## tetragonal LiBO2, Mn_Li
r²SCAN with HSE06 band edges results
remark: further charges may be stable
unpaired electron number in the q = -4 state: 2

## alpha-La2WO6, V_O, 2a site at (0, 0.01, 0.54)
r²SCAN with HSE06 band edges results
remark: further charges may be stable
unpaired electron number in the q = +2 state: 0.00
unpaired electron number in the q = +1 state: 1

## BeSnAsP (I212121), O_As
r²SCAN with HSE06 band edges results
unpaired electron number in the q = +1 state: 0.00
unpaired electron number in the q = 0 state: 1
unpaired electron number in the q = -1 state: 0.00
unpaired electron number in the q = -2 state: 1

## SrCuScS3 (Cmcm), V_S, site (0, 0.37, 0.56), multiplicity 8, Wyckoff letter f
r²SCAN with HSE06 band edges results
remark: further charges may be stable
unpaired electron number in the q = +2 state: 0.00
unpaired electron number in the q = +1 state: 1
unpaired electron number in the q = 0 state: 0.00

## Ca3Al2P4 (C2/c), Ca_Al
r²SCAN with HSE06 band edges results
remark: further charges may be stable
unpaired electron number in the q = 0 state: 1
unpaired electron number in the q = -1 state: 0.00

## ZnAl2GeN4 (I-42m), Mg_Al
r²SCAN with HSE06 band edges results
remark: further charges may be stable
unpaired electron number in the q = 0 state: 1
unpaired electron number in the q = -1 state: 0.00